Formula & Symmetry & Theory & Formation energy [eV per atom] \\
\hline
gallium orthovanadate & P2/c, no. 13 & DFT (r2SCAN) & -2.3 \\
PtU2S4 & Fdd2 & DFT (r2SCAN) & -1.6 \\
K₂CdCl₄ & C2/m, no. 12 & hybrid DFT (HSE06) & -1.7 \\
CsNa₅Se₃ & Cmcm, no. 63 & r2SCAN+rVV10 & -1.2 \\